Computed values

rhombohedral Au2BiSb3 (R-3); r2SCAN+rVV10; unit-cell volume (hexagonal axes, Z = 6) 925.9 Å³
orthorhombic Nb5P3 (Pnma); DFT-r2SCAN; unit-cell volume 1009 Å³; number of formula units Z 8; volume per atom 15.77 Å³
monoclinic Pt2SiS6 (C2/m); r2SCAN+rVV10; unit-cell volume (Z = 2) 346.9 Å³
triclinic BaBiCuF7 (P-1); DFT-r2SCAN; unit-cell volume 574.0 Å³; number of formula units Z 4
monoclinic In4Ga3BAl2Sb10 (C2); PET-OMat-S (machine-learned potential); unit-cell volume (40 atoms) 1244 Å³
orthorhombic Ta2WMoC4 (Pmm2); DFT-PBEsol; unit-cell volume 86.00 Å³; number of atoms in the cell 8
orthorhombic K2CuNbSe4 (Fddd); DFT-PBEsol; unit-cell volume 1800 Å³; number of formula units Z 8; volume per atom 28.12 Å³
Ti2HfMoC4 (C2/m); DFT-HSE06; unit-cell volume (16 atoms) 168.8 Å³; volume per atom 10.55 Å³